r²SCAN gives hexagonal Sc<sub>2</sub>Ga (No. 194) a total spin moment per formula unit of 0.89 μB.
r²SCAN predicts that MgRhGe (P4/nmm) has a total spin moment per formula unit of 0.00 μB.
r²SCAN gives monoclinic Na<sub>2</sub>ZrBr<sub>6</sub> (No. 14) a total spin moment per formula unit of 0.00 μB.
r2SCAN+U gives NiAl2O4 (Imma) a total spin moment per formula unit of 0.00 μB.